Calculated properties

orthorhombic CaPtP (Pmc21, orthorhombic), hole transport by r2SCAN with spin–orbit coupling (remark: The undoped crystal's own electrons and holes change the coefficient by 10 μV/K or more up to 10²⁰ per cm³ at 300 K, up to 10²⁰ at 600 K and up to 10²¹ at 900 K, and the second set's often at heavier doping and lower temperature too. Those values, of which some even have their sign reversed, hang on the overlap, and on giving electrons and holes the same relaxation time. r2SCAN can close a real gap. HSE06 gives these bands no gap) → Seebeck coefficient at 900 K (doping 1e+18 per cm³) -42 μV/K, Seebeck coefficient at 900 K (doping 1e+19 per cm³) -41 μV/K, Seebeck coefficient at 900 K (doping 1e+20 per cm³) -22 μV/K, Seebeck coefficient at 900 K (doping 1e+21 per cm³) 55 μV/K
orthorhombic Ba2Lu2O5 (Ima2, orthorhombic), mobile electrons by r2SCAN with spin–orbit coupling → Seebeck coefficient at 900 K (doping 1e+18 per cm³) -561 μV/K, Seebeck coefficient at 900 K (doping 1e+19 per cm³) -364 μV/K, Seebeck coefficient at 900 K (doping 1e+20 per cm³) -179 μV/K, Seebeck coefficient at 900 K (doping 1e+21 per cm³) -50 μV/K
MgZr4O9 (C2/m), holes by r2SCAN with spin–orbit coupling (remark: The holes are so heavy that they may hop rather than move in bands, which the calculation assumes) → Seebeck coefficient at 900 K (doping 1e+18 per cm³) 821 μV/K, Seebeck coefficient at 900 K (doping 1e+19 per cm³) 623 μV/K, Seebeck coefficient at 900 K (doping 1e+20 per cm³) 426 μV/K, Seebeck coefficient at 900 K (doping 1e+21 per cm³) 249 μV/K
CuAu-type copper indium telluride, mobile electrons by r2SCAN with spin–orbit coupling (remark: The undoped crystal's own electrons and holes change the coefficient by 10 μV/K or more up to 10¹⁹ per cm³ at 600 K and up to 10¹⁹ at 900 K, and the second set's often at heavier doping and lower temperature too. Those values hang on the gap, and on giving electrons and holes the same relaxation time. r2SCAN usually makes a gap too narrow. HSE06 gives these bands a gap of 0.63 eV) → Seebeck coefficient at 900 K (doping 1e+18 per cm³) -125 μV/K, Seebeck coefficient at 900 K (doping 1e+19 per cm³) -179 μV/K, Seebeck coefficient at 900 K (doping 1e+20 per cm³) -136 μV/K
tetragonal Ag2TiF6 (silver hexafluorotitanate) (P42/mnm, tetragonal), hole transport by HSE06 with spin–orbit coupling (remark: The holes are so heavy that they may hop rather than move in bands, which the calculation assumes) → Seebeck coefficient at 900 K (doping 1e+18 per cm³) 891 μV/K, Seebeck coefficient at 900 K (doping 1e+19 per cm³) 692 μV/K, Seebeck coefficient at 900 K (doping 1e+20 per cm³) 494 μV/K, Seebeck coefficient at 900 K (doping 1e+21 per cm³) 295 μV/K
monoclinic BaTa2N4 (Cc, monoclinic), mobile electrons by r2SCAN with spin–orbit coupling → Seebeck coefficient at 900 K (doping 1e+18 per cm³) -780 μV/K, Seebeck coefficient at 900 K (doping 1e+19 per cm³) -581 μV/K, Seebeck coefficient at 900 K (doping 1e+20 per cm³) -383 μV/K, Seebeck coefficient at 900 K (doping 1e+21 per cm³) -189 μV/K
Ba4Bi2O (I4/mmm), electrons by HSE06 with spin–orbit coupling → Seebeck coefficient at 900 K (doping 1e+18 per cm³) -128 μV/K, Seebeck coefficient at 900 K (doping 1e+19 per cm³) -267 μV/K, Seebeck coefficient at 900 K (doping 1e+20 per cm³) -127 μV/K
B32 NaIn, hole transport by HSE06 with spin–orbit coupling → Seebeck coefficient at 900 K (doping 1e+18 per cm³) -34 μV/K, Seebeck coefficient at 900 K (doping 1e+19 per cm³) -34 μV/K, Seebeck coefficient at 900 K (doping 1e+20 per cm³) -31 μV/K, Seebeck coefficient at 900 K (doping 1e+21 per cm³) 9 μV/K